Calculated properties

formula, symmetry, theory, result
tetragonal ordered GaP0.5Sb0.5, "I-42d, no. 122", DFT (r2SCAN), unit-cell volume 386.0 Å³; number of atoms in the cell 16
tetragonal PbF4 (lead(IV) fluoride), "I4/mmm, no. 139", PET-OMat-S+D3(BJ) (machine-learned potential), volume of the conventional unit cell (10 atoms) 153.5 Å³; volume per atom 15.35 Å³
trigonal BaSr2ZnSi2O8, "P-3m1, no. 164", vdW-DF3-opt2, unit cell volume 185.4 Å³; number of formula units Z 1
CaCu3Cr2Sb2O12, Pn-3, r²SCAN+U, unit-cell volume (40 atoms) 414.8 Å³
tetragonal MgW4O12, "P-42m, no. 111", r²SCAN+U, conventional cell volume (17 atoms) 213.4 Å³
monoclinic AlSe (aluminium monoselenide), "Cm, no. 8", vdW-DF2, volume of the unit cell (Z = 4) 219.7 Å³
orthorhombic TiTa5NiPt, "Pmm2, no. 25", AM05, cell volume V 129.3 Å³; number of atoms in the cell 8
cubic vanadium(III) nitride, -, DFT-PBE, conventional cell volume (Z = 4) 69.76 Å³